Task: estimate the r2SCAN with HSE06 band edges result for Mo_As in As2O6Sr [P-31m, trigonal].
Answer: emission FWHM at 300 K for hole capture in charge state 0 0.67 eV

Task: estimate the r2SCAN with HSE06 band edges result for interstitial H in Ba2TiOF6 [Cc] (remark: further charges may be stable).
Answer: emission FWHM at 300 K for hole capture in charge state 0 0.79 eV